{"formula": "PtMg₂Sc", "sg": "Cmcm, orthorhombic", "xc": "r²SCAN", "volume-normalized absorption cross section of a small nanosphere in water (400–700 nm) [μm²/μm³]": 24, "volume-normalized absorption cross section of a small nanosphere in water (700–1350 nm) [μm²/μm³]": 5.8}
{"formula": "Al₃Sr", "sg": "P6₃/mmc, hexagonal", "xc": "r²SCAN", "volume-normalized absorption cross section of a small nanosphere in water (400–700 nm) [μm²/μm³]": 14, "volume-normalized absorption cross section of a small nanosphere in water (700–1350 nm) [μm²/μm³]": 6.6}
{"formula": "HfMg₁₅", "sg": "P-6m2, hexagonal", "xc": "r²SCAN", "volume-normalized absorption cross section of a small nanosphere in water (400–700 nm) [μm²/μm³]": 9.2, "volume-normalized absorption cross section of a small nanosphere in water (700–1350 nm) [μm²/μm³]": 2.0}
{"formula": "Sn₃RhNi₂La₃", "sg": "P-62m, hexagonal", "xc": "r²SCAN", "volume-normalized absorption cross section of a small nanosphere in water (400–700 nm) [μm²/μm³]": 12, "volume-normalized absorption cross section of a small nanosphere in water (700–1350 nm) [μm²/μm³]": 3.9}
{"formula": "TiTaMoCo", "sg": "F-43m", "xc": "r²SCAN", "volume-normalized absorption cross section of a small nanosphere in water (400–700 nm) [μm²/μm³]": 8.0, "volume-normalized absorption cross section of a small nanosphere in water (700–1350 nm) [μm²/μm³]": 3.3}
{"formula": "Sc2NiRh3", "sg": "R-3m", "xc": "r²SCAN", "volume-normalized absorption cross section of a small nanosphere in water (400–700 nm) [μm²/μm³]": 12, "volume-normalized absorption cross section of a small nanosphere in water (700–1350 nm) [μm²/μm³]": 3.4}
{"formula": "GaNb₄Sb₂", "sg": "I4/mcm, tetragonal", "xc": "r²SCAN", "volume-normalized absorption cross section of a small nanosphere in water (400–700 nm) [μm²/μm³]": 12, "volume-normalized absorption cross section of a small nanosphere in water (700–1350 nm) [μm²/μm³]": 4.0}
{"formula": "Al₃Zn₈Ba₃", "sg": "Immm, orthorhombic", "xc": "r²SCAN", "volume-normalized absorption cross section of a small nanosphere in water (400–700 nm) [μm²/μm³]": 15, "volume-normalized absorption cross section of a small nanosphere in water (700–1350 nm) [μm²/μm³]": 4.8}
{"formula": "PdRhMgSc", "sg": "F-43m, cubic", "xc": "r²SCAN", "volume-normalized absorption cross section of a small nanosphere in water (400–700 nm) [μm²/μm³]": 25, "volume-normalized absorption cross section of a small nanosphere in water (700–1350 nm) [μm²/μm³]": 5.1}
{"formula": "Ti₅C₄N", "sg": "Immm, orthorhombic", "xc": "r²SCAN", "volume-normalized absorption cross section of a small nanosphere in water (400–700 nm) [μm²/μm³]": 10, "volume-normalized absorption cross section of a small nanosphere in water (700–1350 nm) [μm²/μm³]": 7.9}
{"formula": "RuTi₂Sc", "sg": "Immm, orthorhombic", "xc": "r²SCAN", "volume-normalized absorption cross section of a small nanosphere in water (400–700 nm) [μm²/μm³]": 12, "volume-normalized absorption cross section of a small nanosphere in water (700–1350 nm) [μm²/μm³]": 4.1}
{"formula": "HfTi3Sb2", "sg": "I4mm", "xc": "r²SCAN", "volume-normalized absorption cross section of a small nanosphere in water (400–700 nm) [μm²/μm³]": 18, "volume-normalized absorption cross section of a small nanosphere in water (700–1350 nm) [μm²/μm³]": 5.6}
{"formula": "SnGaZr₂", "sg": "P2₁/m, monoclinic", "xc": "r²SCAN", "volume-normalized absorption cross section of a small nanosphere in water (400–700 nm) [μm²/μm³]": 14, "volume-normalized absorption cross section of a small nanosphere in water (700–1350 nm) [μm²/μm³]": 5.7}
{"formula": "Rb₂FrAs", "sg": "Cmcm, orthorhombic", "xc": "r²SCAN+rVV10", "volume-normalized absorption cross section of a small nanosphere in water (400–700 nm) [μm²/μm³]": 20, "volume-normalized absorption cross section of a small nanosphere in water (700–1350 nm) [μm²/μm³]": 6.2}
{"formula": "HgPb₄Se₅", "sg": "I4/mmm, tetragonal", "xc": "r²SCAN+rVV10", "volume-normalized absorption cross section of a small nanosphere in water (400–700 nm) [μm²/μm³]": 6.8, "volume-normalized absorption cross section of a small nanosphere in water (700–1350 nm) [μm²/μm³]": 0.86}
{"formula": "Ga₂Pu", "sg": "P6/mmm, hexagonal", "xc": "r²SCAN", "volume-normalized absorption cross section of a small nanosphere in water (400–700 nm) [μm²/μm³]": 12, "volume-normalized absorption cross section of a small nanosphere in water (700–1350 nm) [μm²/μm³]": 5.2}
{"formula": "Hf2RhCu3", "sg": "P4mm", "xc": "r²SCAN", "volume-normalized absorption cross section of a small nanosphere in water (400–700 nm) [μm²/μm³]": 9.7, "volume-normalized absorption cross section of a small nanosphere in water (700–1350 nm) [μm²/μm³]": 6.2}
{"formula": "La2AuGa", "sg": "P21/m", "xc": "r²SCAN", "volume-normalized absorption cross section of a small nanosphere in water (400–700 nm) [μm²/μm³]": 27, "volume-normalized absorption cross section of a small nanosphere in water (700–1350 nm) [μm²/μm³]": 6.1}
{"formula": "PtMo₂Hf₃", "sg": "P-3m1, trigonal", "xc": "r²SCAN", "volume-normalized absorption cross section of a small nanosphere in water (400–700 nm) [μm²/μm³]": 14, "volume-normalized absorption cross section of a small nanosphere in water (700–1350 nm) [μm²/μm³]": 4.4}
{"formula": "ZnCo₂La", "sg": "R3m, rhombohedral", "xc": "r²SCAN", "volume-normalized absorption cross section of a small nanosphere in water (400–700 nm) [μm²/μm³]": 15, "volume-normalized absorption cross section of a small nanosphere in water (700–1350 nm) [μm²/μm³]": 5.1}
{"formula": "In₄Rh₂Ru", "sg": "I4/mmm, tetragonal", "xc": "r²SCAN", "volume-normalized absorption cross section of a small nanosphere in water (400–700 nm) [μm²/μm³]": 24, "volume-normalized absorption cross section of a small nanosphere in water (700–1350 nm) [μm²/μm³]": 5.7}
{"formula": "Sn₆Mg₅Ca", "sg": "Immm, orthorhombic", "xc": "r²SCAN", "volume-normalized absorption cross section of a small nanosphere in water (400–700 nm) [μm²/μm³]": 13, "volume-normalized absorption cross section of a small nanosphere in water (700–1350 nm) [μm²/μm³]": 3.1}
{"formula": "SrCu2GeP", "sg": "I4mm", "xc": "r²SCAN", "volume-normalized absorption cross section of a small nanosphere in water (400–700 nm) [μm²/μm³]": 14, "volume-normalized absorption cross section of a small nanosphere in water (700–1350 nm) [μm²/μm³]": 10}
{"formula": "Sc2CuAl9", "sg": "P4/mmm", "xc": "r²SCAN", "volume-normalized absorption cross section of a small nanosphere in water (400–700 nm) [μm²/μm³]": 9.5, "volume-normalized absorption cross section of a small nanosphere in water (700–1350 nm) [μm²/μm³]": 2.9}
{"formula": "Sc₆Si₂SbSe₃", "sg": "C2/m, monoclinic", "xc": "r²SCAN", "volume-normalized absorption cross section of a small nanosphere in water (400–700 nm) [μm²/μm³]": 16, "volume-normalized absorption cross section of a small nanosphere in water (700–1350 nm) [μm²/μm³]": 5.3}
{"formula": "Mg3Ga8Al3", "sg": "Immm", "xc": "r²SCAN", "volume-normalized absorption cross section of a small nanosphere in water (400–700 nm) [μm²/μm³]": 6.1, "volume-normalized absorption cross section of a small nanosphere in water (700–1350 nm) [μm²/μm³]": 2.2}
{"formula": "RhGeTe₄", "sg": "C2/m, monoclinic", "xc": "r²SCAN+rVV10", "volume-normalized absorption cross section of a small nanosphere in water (400–700 nm) [μm²/μm³]": 14, "volume-normalized absorption cross section of a small nanosphere in water (700–1350 nm) [μm²/μm³]": 3.6}
{"formula": "In₄PdRhSr₂", "sg": "Amm2, orthorhombic", "xc": "r²SCAN", "volume-normalized absorption cross section of a small nanosphere in water (400–700 nm) [μm²/μm³]": 21, "volume-normalized absorption cross section of a small nanosphere in water (700–1350 nm) [μm²/μm³]": 6.4}
{"formula": "Sn₄Au₃Li", "sg": "P6₃mc, hexagonal", "xc": "r²SCAN", "volume-normalized absorption cross section of a small nanosphere in water (400–700 nm) [μm²/μm³]": 12, "volume-normalized absorption cross section of a small nanosphere in water (700–1350 nm) [μm²/μm³]": 3.1}
{"formula": "BiIn₂Au₂", "sg": "Cmc2₁, orthorhombic", "xc": "r²SCAN", "volume-normalized absorption cross section of a small nanosphere in water (400–700 nm) [μm²/μm³]": 9.5, "volume-normalized absorption cross section of a small nanosphere in water (700–1350 nm) [μm²/μm³]": 2.1}
{"formula": "Y5Te", "sg": "P4/mmm", "xc": "r²SCAN", "volume-normalized absorption cross section of a small nanosphere in water (400–700 nm) [μm²/μm³]": 22, "volume-normalized absorption cross section of a small nanosphere in water (700–1350 nm) [μm²/μm³]": 6.8}
{"formula": "Sn₂In₃Sr₂", "sg": "C2/m, monoclinic", "xc": "r²SCAN", "volume-normalized absorption cross section of a small nanosphere in water (400–700 nm) [μm²/μm³]": 17, "volume-normalized absorption cross section of a small nanosphere in water (700–1350 nm) [μm²/μm³]": 4.8}